Li4FeSiO6 (space group C2); r2SCAN+U; energy above hull: 42 meV/atom; density: 3.68 g/cm³
CaBeCl4 (space group I41/amd); r2SCAN meta-GGA; energy above hull: 21 meV/atom; cohesive energy: 4.02 eV/atom; density: 2.25 g/cm³
C3H10N9NaO5 (space group Pc); r2SCAN+rVV10; energy above hull: 256 meV/atom; cohesive energy: 4.20 eV/atom; density: 1.79 g/cm³
SrCaI2Br2 (space group C2/m); r2SCAN+rVV10; energy above hull: 42 meV/atom; cohesive energy: 3.77 eV/atom; density: 3.82 g/cm³; formation energy with spin-orbit coupling: -2.090 eV/atom